Computed values

HSE06+SOC predicts that hole transport in Sb₂TeS₂ in R3̄m has a S (300 K, doping 1e+18 cm⁻³) of 598 μV/K, a S (300 K, doping 1e+19 cm⁻³) of 401 μV/K, a S (300 K, doping 1e+20 cm⁻³) of 218 μV/K and a S (300 K, doping 1e+21 cm⁻³) of 86 μV/K.

HSE06+SOC predicts that electrons in SrC2O2N2 in R3c has a S (300 K, doping 1e+18 cm⁻³) of -712 μV/K, a S (300 K, doping 1e+19 cm⁻³) of -514 μV/K, a S (300 K, doping 1e+20 cm⁻³) of -316 μV/K and a S (300 K, doping 1e+21 cm⁻³) of -119 μV/K.